Simulation summary

compound	symmetry	method	anharmonicity measure σ^A at 300 K without zero-point motion (SCPH, r2SCAN-corrected potential)	static ω of the softest cell-doubling phonon (T = 300 K, SCPH, r²SCAN-corrected ML potential) [cm⁻¹]	static frequency of the lowest Γ-point optical phonon at 300 K from SCPH with an r2SCAN-corrected potential [cm⁻¹]	minimum static SCPH frequency in the supercell at 300 K with a machine-learned potential corrected to r2SCAN [cm⁻¹]	vibrational entropy at 300 K by SCPH in a potential corrected to r2SCAN [J/(mol K)]	SCPH lattice vibrational free energy at 300 K (r2SCAN-corrected machine-learned force field) [meV per atom]
AgHg2InTe4	I-42m	self-consistent phonons (a learned potential corrected by r2SCAN+rVV10, on DFT's structure as the potential relaxed it when warm)	0.35	5	17	5	405.6	-79.4